DFT results

Q: What does DFT (r2SCAN) give for Zr6RuPd (space group I4/mmm, #139)?
A: The electrons per atom (filled shells, Zr 4d) is 3.1, the band centre from the Fermi level (filled shells, Zr 4d) is -1.56 eV, the electrons per atom (filled shells, Ru 4d) is 7.4, the band centre from the Fermi level (filled shells, Ru 4d) is -2.38 eV, the electrons per atom (filled shells, Pd 4d) is 9.2 and the band centre from the Fermi level (filled shells, Pd 4d) is -3.89 eV.

Q: What does r2SCAN+rVV10 give for NaAs4O6Br (space group Pnma)?
A: The electrons per atom (filled shells, Br 4p) is 5.6 and the band centre from the valence band top (filled shells, Br 4p) is -1.30 eV.

Task: estimate the r2SCAN+U+rVV10 result for BaMnGe2Cl8 (space group P-1, #2).
Answer: electrons per atom (filled shells, Ge 4p) 1.6, electrons per atom (filled shells, Cl 3p) 5.5 and band centre from the valence band top (filled shells, Cl 3p) -2.59 eV

Q: What does DFT (r2SCAN) give for CrMnB (space group Fddd, #70)?
A: The electrons per atom (filled shells, Cr 3d) is 5.2, the band centre from the Fermi level (filled shells, Cr 3d) is -2.25 eV, the electrons per atom (filled shells, Mn 3d) is 5.7, the band centre from the Fermi level (filled shells, Mn 3d) is -2.77 eV, the electrons per atom (filled shells, B 2p) is 2.7 and the band centre from the Fermi level (filled shells, B 2p) is -4.48 eV.

Task: estimate the DFT (r2SCAN) result for Mo15Se19 (space group R-3c, #167).
Answer: electrons per atom (filled shells, Mo 4d) 5.2, band centre from the Fermi level (filled shells, Mo 4d) -2.48 eV, electrons per atom (filled shells, Se 4p) 4.3 and band centre from the Fermi level (filled shells, Se 4p) -3.16 eV

Task: estimate the DFT (r2SCAN) result for wurtz-stannite copper cadmium tin sulfide.
Answer: electrons per atom (filled shells, Cu 3d) 9.8, band centre from the valence band top (filled shells, Cu 3d) -1.77 eV, electrons per atom (filled shells, Cd 4d) 10, band centre from the valence band top (filled shells, Cd 4d) -8.98 eV, electrons per atom (filled shells, Sn 5s) 1.2 and band centre from the valence band top (filled shells, Sn 5s) -9.19 eV

Q: What does r2SCAN+rVV10 give for KGePo3 (space group P-1, #2)?
A: The electrons per atom (filled shells, Po 6p) is 4.3 and the band centre from the valence band top (filled shells, Po 6p) is -2.22 eV.

Task: estimate the DFT (r2SCAN) result for YRuIrSi2 (space group I-4m2, #119).
Answer: electrons per atom (filled shells, Si 3p) 2.8 and band centre from the Fermi level (filled shells, Si 3p) -4.10 eV

Task: estimate the DFT (r2SCAN) result for Y3IrC4 (space group C2/m, #12).
Answer: electrons per atom (filled shells, Y 4d) 1.9, band centre from the Fermi level (filled shells, Y 4d) -3.38 eV, electrons per atom (filled shells, Ir 5d) 7.8, band centre from the Fermi level (filled shells, Ir 5d) -3.75 eV, electrons per atom (filled shells, C 2p) 3.2 and band centre from the Fermi level (filled shells, C 2p) -5.32 eV

Q: What does DFT (r2SCAN) give for Ca6Mg5Ag (space group Cmmm, #65)?
A: The electrons per atom (filled shells, Ag 4d) is 9.9 and the band centre from the Fermi level (filled shells, Ag 4d) is -4.68 eV.

Q: What does DFT (r2SCAN) give for CuAu6In (space group P4/mmm, #123)?
A: The electrons per atom (filled shells, Cu 3d) is 9.8, the band centre from the Fermi level (filled shells, Cu 3d) is -2.32 eV, the electrons per atom (filled shells, Au 5d) is 9.7, the band centre from the Fermi level (filled shells, Au 5d) is -4.72 eV, the electrons per atom (filled shells, In 5s) is 1.4 and the band centre from the Fermi level (filled shells, In 5s) is -6.26 eV.

Task: estimate the DFT (r2SCAN) result for LaIr2In7 (space group I4/mmm).
Answer: electrons per atom (filled shells, La 5d) 2.5, band centre from the Fermi level (filled shells, La 5d) -2.20 eV, electrons per atom (filled shells, La 4f) 0.1, band centre from the Fermi level (filled shells, La 4f) -1.23 eV, electrons per atom (filled shells, Ir 5d) 8.2 and band centre from the Fermi level (filled shells, Ir 5d) -2.30 eV

Q: What does DFT (r2SCAN) give for LaPt2In2 (space group P21/m)?
A: The electrons per atom (filled shells, La 5d) is 2.1, the band centre from the Fermi level (filled shells, La 5d) is -2.93 eV, the electrons per atom (filled shells, La 4f) is 0.2, the band centre from the Fermi level (filled shells, La 4f) is -2.15 eV, the electrons per atom (filled shells, Pt 5d) is 9.0 and the band centre from the Fermi level (filled shells, Pt 5d) is -3.24 eV.

Q: What does DFT (r2SCAN) give for YTi2 (space group Cmcm, #63)?
A: The electrons per atom (filled shells, Y 4d) is 2.2, the band centre from the Fermi level (filled shells, Y 4d) is -1.26 eV, the electrons per atom (filled shells, Ti 3d) is 2.9 and the band centre from the Fermi level (filled shells, Ti 3d) is -0.99 eV.

Q: What does DFT (r2SCAN) give for La2AgAl7 (space group P-4m2, #115)?
A: The electrons per atom (filled shells, La 5d) is 2.3, the band centre from the Fermi level (filled shells, La 5d) is -2.42 eV, the electrons per atom (filled shells, La 4f) is 0.2, the band centre from the Fermi level (filled shells, La 4f) is -1.68 eV, the electrons per atom (filled shells, Ag 4d) is 9.7 and the band centre from the Fermi level (filled shells, Ag 4d) is -5.76 eV.

Q: What does DFT (r2SCAN) give for TaNiPtZn (space group F-43m)?
A: The electrons per atom (filled shells, Ta 5d) is 4.2, the band centre from the Fermi level (filled shells, Ta 5d) is -3.43 eV, the electrons per atom (filled shells, Ni 3d) is 8.9, the band centre from the Fermi level (filled shells, Ni 3d) is -1.99 eV, the electrons per atom (filled shells, Pt 5d) is 8.9 and the band centre from the Fermi level (filled shells, Pt 5d) is -4.62 eV.

Task: estimate the DFT (r2SCAN) result for Au5Zn2Ga2 (space group C2/m).
Answer: electrons per atom (filled shells, Au 5d) 9.7, band centre from the Fermi level (filled shells, Au 5d) -4.98 eV, electrons per atom (filled shells, Zn 3d) 10, band centre from the Fermi level (filled shells, Zn 3d) -7.55 eV, electrons per atom (filled shells, Ga 4s) 1.4 and band centre from the Fermi level (filled shells, Ga 4s) -6.48 eV

Task: estimate the r2SCAN+rVV10 result for C8H16CaO9P2 (space group C2/c, #15).
Answer: electrons per atom (filled shells, H 1s) 0.5, band centre from the valence band top (filled shells, H 1s) -6.03 eV, electrons per atom (filled shells, C 2p) 3.0, band centre from the valence band top (filled shells, C 2p) -4.31 eV, electrons per atom (filled shells, P 3p) 1.3 and band centre from the valence band top (filled shells, P 3p) -5.75 eV

Q: What does r2SCAN+rVV10 give for In2SnBr6 (space group R3, #146)?
A: The electrons per atom (filled shells, In 5s) is 1.4, the band centre from the valence band top (filled shells, In 5s) is -3.16 eV, the electrons per atom (filled shells, In 5p) is 1.2, the electrons per atom (filled shells, Sn 5s) is 1.9, the band centre from the valence band top (filled shells, Sn 5s) is -5.15 eV and the electrons per atom (filled shells, Sn 5p) is 1.4.

Q: What does DFT (r2SCAN) give for Co3InSn5 (space group C2/m)?
A: The electrons per atom (filled shells, Co 3d) is 8.0, the band centre from the Fermi level (filled shells, Co 3d) is -1.96 eV, the electrons per atom (filled shells, In 5s) is 1.4, the band centre from the Fermi level (filled shells, In 5s) is -5.05 eV, the electrons per atom (filled shells, In 5p) is 1.9 and the band centre from the Fermi level (filled shells, In 5p) is -3.26 eV.

Task: estimate the r2SCAN+rVV10 result for minyulite (KAl2(PO4)2F·4H2O).
Answer: electrons per atom (filled shells, P 3p) 1.1, band centre from the valence band top (filled shells, P 3p) -4.78 eV, electrons per atom (filled shells, O 2p) 5.1, band centre from the valence band top (filled shells, O 2p) -3.10 eV, electrons per atom (filled shells, F 2p) 5.7 and band centre from the valence band top (filled shells, F 2p) -4.21 eV

Q: What does DFT (r2SCAN) give for Rb2LiRuF6 (space group Fm-3m)?
A: The electrons per atom (filled shells, Rb 4p) is 6.0, the band centre from the valence band top (filled shells, Rb 4p) is -10.02 eV, the electrons per atom (filled shells, Ru 4d) is 6.1, the band centre from the valence band top (filled shells, Ru 4d) is -2.36 eV, the electrons per atom (filled shells, F 2p) is 5.7 and the band centre from the valence band top (filled shells, F 2p) is -5.03 eV.

Task: estimate the DFT (r2SCAN) result for La4Sb3O4 (space group Amm2, #38).
Answer: electrons per atom (filled shells, La 5d) 1.4, band centre from the Fermi level (filled shells, La 5d) -3.84 eV, electrons per atom (filled shells, La 4f) 0.2, band centre from the Fermi level (filled shells, La 4f) -3.13 eV, electrons per atom (filled shells, Sb 5s) 1.7 and band centre from the Fermi level (filled shells, Sb 5s) -8.97 eV

Q: What does r2SCAN+U give for LiLuCu2F8 (space group I422, #97)?
A: The electrons per atom (filled shells, Lu 5d) is 0.9, the band centre from the valence band top (filled shells, Lu 5d) is -3.19 eV, the electrons per atom (filled shells, Lu 4f) is 14, the band centre from the valence band top (filled shells, Lu 4f) is -0.62 eV, the electrons per atom (filled shells, Cu 3d) is 9.1 and the band centre from the valence band top (filled shells, Cu 3d) is -2.23 eV.

Q: What does DFT (r2SCAN) give for BaAg4Ge (space group Cmcm, #63)?
A: The electrons per atom (filled shells, Ge 4p) is 3.7 and the band centre from the Fermi level (filled shells, Ge 4p) is -2.29 eV.

Task: estimate the DFT (r2SCAN) result for CoRh2Ga8 (space group C2/m, #12).
Answer: electrons per atom (filled shells, Co 3d) 8.0, band centre from the Fermi level (filled shells, Co 3d) -1.73 eV, electrons per atom (filled shells, Rh 4d) 8.4, band centre from the Fermi level (filled shells, Rh 4d) -2.90 eV, electrons per atom (filled shells, Ga 4s) 1.0 and band centre from the Fermi level (filled shells, Ga 4s) -6.74 eV

Q: What does r2SCAN+rVV10 give for SrSnOSe (space group Pnma, #62)?
A: The electrons per atom (filled shells, Sn 5s) is 1.6, the band centre from the valence band top (filled shells, Sn 5s) is -5.58 eV, the electrons per atom (filled shells, Sn 5p) is 1.6, the band centre from the valence band top (filled shells, Sn 5p) is -2.98 eV, the electrons per atom (filled shells, O 2p) is 5.2 and the band centre from the valence band top (filled shells, O 2p) is -3.15 eV.

Task: estimate the r2SCAN+rVV10 result for TlAg3HfS4 (space group P-43m, #215).
Answer: electrons per atom (filled shells, S 3p) 4.7 and band centre from the valence band top (filled shells, S 3p) -2.74 eV

Q: What does DFT (r2SCAN) give for CsNa2Gd2(BO3)(PO4)2 (space group Cmcm, #63)?
A: The electrons per atom (filled shells, Cs 5p) is 6.0, the band centre from the valence band top (filled shells, Cs 5p) is -6.60 eV, the electrons per atom (filled shells, Gd 5d) is 1.2, the band centre from the valence band top (filled shells, Gd 5d) is -2.93 eV, the electrons per atom (filled shells, Gd 4f) is 7.1 and the band centre from the valence band top (filled shells, Gd 4f) is -2.00 eV.

Task: estimate the DFT (r2SCAN) result for BaY3(BO3)4 (space group R32, #155).
Answer: electrons per atom (filled shells, O 2p) 4.9 and band centre from the Fermi level (filled shells, O 2p) -2.52 eV

Q: What does r2SCAN+rVV10 give for C13H19N5O3 (space group P-1, #2)?
A: The electrons per atom (filled shells, N 2p) is 3.5 and the band centre from the valence band top (filled shells, N 2p) is -4.54 eV.

Q: What does DFT (r2SCAN) give for Y2PtZn (space group P21/m, #11)?
A: The electrons per atom (filled shells, Y 4d) is 2.2, the band centre from the Fermi level (filled shells, Y 4d) is -2.06 eV, the electrons per atom (filled shells, Pt 5d) is 9.0, the band centre from the Fermi level (filled shells, Pt 5d) is -3.55 eV, the electrons per atom (filled shells, Zn 3d) is 9.9 and the band centre from the Fermi level (filled shells, Zn 3d) is -7.41 eV.